compound; space group; theory; remark; result
tetragonal V2WO6; P4_2/mnm; hybrid DFT (HSE06); -; total magnetic moment 0.00 μB per formula unit
rhombohedral Mg2ScNi9; R-3m; DFT (r2SCAN); -; total spin moment 2.85 μB/formula unit
Nb2TeSe2; P21/m; DFT (r2SCAN); -; total magnetic moment per formula unit 0.00 μB
rhombohedral Al2CrO6; R3m; DFT (r2SCAN); -; net magnetic moment 0.00 μB/formula unit
tetragonal CuHgCdInTe4; I-4; DFT (r2SCAN); -; total spin moment 0.00 μB/formula unit
triclinic Cs2Cu2P6O18·8H2O; P-1; DFT (r2SCAN); -; net magnetic moment 1.00 μB per formula unit
orthorhombic Bi3SbSe6; Pmc2_1; r²SCAN+rVV10; -; magnetic moment 0.00 μB per formula unit
monoclinic Fe3Ni3Sb4; Cm; r²SCAN+rVV10; the magnetic order is undecided; net magnetic moment 8.01 μB/formula unit